Computed values

formula, symmetry, case, method, remark, result, experiment
MgRhAu2, #123, -, r²SCAN, -, computed band gap with spin-orbit coupling 0.00 eV, -
CaLaPd6, #187, -, r²SCAN, -, energy of formation -0.64 eV per atom, -
ZrSi, F-43m, -, HSE06 with spin-orbit coupling, -, computed band gap 0.34 eV, "ZrSi (phase not stated): band gap = 0 eV (metallic, no gap)"
Hf2Ti3Fe8Sb3, #221, "double counting: fixed, bands: r2scan, kelvin: 600", r2SCAN+DMFT at 600 K with a fixed double counting, -, "magnetic ions' share of the states at the poorer edge of the gap by DMFT, taken as 0 if there is no gap or a wide band sets it 0.00 %", -
LiZrCoGe, F-43m, "neutral Ge-on-Li antisite, 32-atom cell, from the pure elements", LDA, doubtful, defect formation energy 2.87 eV, -
ordered CdSe0.25S0.75, #160, -, r2SCAN with spin–orbit coupling, -, undoped conductivity over relaxation time (600 K) 7.3e-05 ×10¹⁸ per Ω m s; undoped conductivity over relaxation time (900 K) 0.0047 ×10¹⁸ per Ω m s, -
As2SeS2, P21/c, -, r2SCAN+rVV10, -, electron mass within layers 1.1 m_e; electron density of states mass 0.72 m_e; effective density of conduction states at 300 K 1.5e+19 per cm³; distance to the next conduction band 0.44 eV; hole mass 0.81 m_e; hole mass within layers 0.67 m_e, -
Rb2Cr2GeSe6, #12, -, r2SCAN+rVV10, -, quadrupole coupling size (Cr) 1.57 MHz; highest NQR line (Cr) 0.878 MHz; field gradient Vzz (Ge) -0.72 ×10²¹ V/m²; field gradient's asymmetry (Ge) 0.66; quadrupole coupling size (Ge) 3.43 MHz; highest NQR line (Ge) 0.551 MHz, -
V3PtC, #74, -, r²SCAN, -, states at the Fermi level per eV per atom of its element (V 3d) 0.47; states at the Fermi level per eV per atom of its element (Pt 5d) 0.17; states at the Fermi level per eV per atom of its element (C 2p) 0.031, -
SrTi2C2, #139, on the lattice of SrMn2C2, MACE-MPA-0 (machine-learned potential), -, lowest optical phonon at the zone centre (negative if imaginary) 59.19 cm⁻¹, -
Cu4Fe2O5, #5, -, r2SCAN+U, -, computed band gap 1.39 eV, -
Mn2AlCr3S8, R-3m, -, r²SCAN, -, "rms displacement at 298 K (S, c) 0.080 Å; rms displacement at 298 K (S, perpendicular to c) 0.082 Å", -
PdPt4Ga12, #164, -, r²SCAN, -, energy of formation -0.48 eV per atom, -
λ-PrBO3, -, -, r²SCAN, -, bulk over shear modulus 2.12; longitudinal sound speed 5.97 km/s; transverse sound speed 3.21 km/s; mean sound speed 3.58 km/s; Debye temperature 466 K; minimum lattice thermal conductivity 1.3 W/(m K), -
ordered Rb0.75K0.25I, #65, -, r²SCAN, without LO-TO splitting, top optical phonon 103 cm⁻¹, -
In8GaSn6, #148, -, r²SCAN, -, width of hyperbolic range 0.00 eV; mean interband ε2 from 800 to 2500 nm 103, -
BaAl(BO3)F2, #176, at 600 K, r²SCAN, -, lattice thermal conductivity (a) 1.8 W/(m K); lattice thermal conductivity (b) 1.8 W/(m K); lattice thermal conductivity (c) 1.3 W/(m K), -
Ca3Mg2Al4, #12, -, r²SCAN, -, interband ε2 (3 eV) 15; interband ε2 (5 eV) 3.1, -
(100) ordered FeSe1.5S0.5 surface, #6, "top layer Se, then Fe, from the bulk band edges", r²SCAN, -, surface ionization energy 5.47 eV, -
film of V(110) on orthorhombic perovskite-type SrHfO3(001), -, -, r2SCAN+rVV10, this method failed a lab check: a work of adhesion's change between two substrates, work of separation 2.46 J/m²; work of adhesion (at most twice the metal's surface energy) 2.46 J/m²; contact angle 99.2 degrees, -
Rb3HSe2O8, #15, -, r2SCAN shifted to the HSE06 gap, -, refractive index at long wavelengths 1.60; electronic permittivity 2.57; refractive index at 589 nm 1.62; birefringence at long wavelengths 0.047; birefringence at 589 nm 0.049; Abbe number 60, -
CsLiZnO2, #119, -, WC, -, lowest optical phonon at the zone centre (negative if imaginary) 47.09 cm⁻¹, -
LaAgO3, #40, on the lattice of LaCuO3, SevenNet-l3i5 (machine-learned potential), -, lowest optical phonon at the zone centre (negative if imaginary) 92.77 cm⁻¹, -
rock-salt KH, -, "interstitial Li atom (Li_i), in equilibrium with the phases into which the crystal would decompose", r2SCAN with HSE06 band edges, -, formation energy with Fermi level in mid gap 0.10 eV, -
AuAg2SnBi, #156, -, MACE-MPA-0 (machine-learned potential), without LO-TO splitting, top optical phonon 109 cm⁻¹, -
Cu2Zn6Al, #12, -, r²SCAN, -, reflectance (450 nm) 70 %; reflectance (550 nm) 66 %; reflectance (633 nm) 70 %; reflectance (650 nm) 70 %, -
Ag2GaBS4, #82, "Ag vacancy defect (Vac_Ag), site 2c at 0 0.5 0.25, in the growth that favours it most", r2SCAN with HSE06 band edges, -, formation energy with Fermi level in mid gap -0.15 eV, -
Nb2VFe, #123, -, r²SCAN, -, absorption of a small sphere in water (400 to 700 nm) 11 μm²/μm³; absorption of a small sphere in water (700 to 1350 nm) 4.0 μm²/μm³, -
C11H10Cl2N2, #9, -, r2SCAN+rVV10, -, energy above hull 280 meV/atom; cohesive energy 4.90 eV/atom; density 1.55 g/cm³, -
ordered TiTe0.5Se1.5, #6, -, r2SCAN+rVV10, -, interband ε2 (0.5 eV) 9.3; interband ε2 (0.75 eV) 19; interband ε2 (1 eV) 17; interband ε2 (1.25 eV) 21; interband ε2 (1.5 eV) 20; interband ε2 (2 eV) 8.4, -
Bi2CdCoO6, P1, -, r2SCAN+U shifted to the HSE06 gap, -, computed onset above band gap 0.21 eV; onset of direct absorption at 10 per μm 2.11 eV; direct absorption at 589 nm 9.0 per μm; efficiency of an ideal solar cell 0.5 μm thick by direct absorption 20.1 %, -
SrV(PO4)2, #2, -, r2SCAN+U, -, mean spins with what they induce (V) 1 μB, -